DFT results

Formula & Space group & Method & Result \\
\hline
Ga4Te & P-421c, No. 114 & DFT-PBEsol & conventional cell volume 209.9 Å³; number of formula units Z 2 \\
Na3H2I & Immm & DFT-PBEsol & unit cell volume (12 atoms) 239.7 Å³ \\
AlInN2 & I-42d, No. 122 & vdW-DF-cx & cell volume V 207.3 Å³; number of formula units Z 4 \\
S4SnZr & Imma, No. 74 & DFT-PBEsol & conventional cell volume 554.3 Å³; number of atoms in the cell 24 \\
Co2NiIr2Al5 & Cm & DFT-r2SCAN & unit cell volume (Z = 2) 249.7 Å³ \\
HfMn3Pd12 & P4/mmm & DFT-r2SCAN & unit-cell volume 241.8 Å³; number of formula units Z 1; volume per atom 15.11 Å³ \\
AlCo & Pnma, No. 62 & DFT-PBEsol & unit cell volume 93.46 Å³; number of atoms in the cell 8 \\
InB & R-3m & DFT-r2SCAN & volume of the unit cell (hexagonal axes) 195.6 Å³; number of atoms in the cell 12; volume per atom 16.30 Å³ \\
ZnSe & P63/mmc & DFT-r2SCAN & cell volume (Z = 2) 75.95 Å³ \\
Cu2O10P2Pu & C2/m, No. 12 & DFT-r2SCAN & volume of the conventional unit cell (30 atoms) 392.4 Å³; volume per atom 13.08 Å³ \\
ordered Zn0.25Cd0.75O & Pm-3m, No. 221 & PET-OMat-S (machine-learned potential) & unit cell volume (8 atoms) 103.7 Å³; volume per atom 12.96 Å³ \\
CsSbS2 & P21/c & DFT-r2SCAN & unit-cell volume (Z = 4) 539.8 Å³; volume per atom 33.74 Å³ \\
V6MoRh5 & P2/m & DFT-r2SCAN & unit cell volume (12 atoms) 164.4 Å³ \\
Mg3CdSe4 & P-43m & PET-OMat-S+D3(BJ) (machine-learned potential) & unit-cell volume 212.3 Å³; number of atoms in the cell 8; volume per atom 26.54 Å³ \\
C2TaV & R-3m, No. 166 & DFT-r2SCAN & volume of the conventional unit cell (hexagonal axes) 120.9 Å³; number of atoms in the cell 12; volume per atom 10.08 Å³ \\
LaNbO6Sr2 & C2/m, No. 12 & DFT-HSE06 & volume of the conventional unit cell (Z = 2) 301.7 Å³ \\